Computed values

## MgCu5Ga2 (space group P4/mmm)
DFT (r2SCAN) results
bulk modulus B0: 120 GPa

## FeRhCu (space group P4/nmm)
DFT (r2SCAN) results
iron electric field gradient (Vzz): -0.33 ×10²¹ V/m²
η of the EFG at Fe: 0.00
rhodium electric field gradient (Vzz): 4.15 ×10²¹ V/m²
η of the EFG at Rh: 0.00
copper electric field gradient (Vzz): 0.49 ×10²¹ V/m²
η of the EFG at Cu: 0.00

## ScTi2Cu6 (space group R-3m)
DFT (r2SCAN) results
⟨q_Bader⟩(Sc): 1.47 e
⟨q_Bader⟩(Ti): 1.19 e
⟨q_Bader⟩(Cu): -0.64 e

## Tl2RhBr6 (space group Fm-3m)
r²SCAN+rVV10 results
E_form: -0.67 eV per atom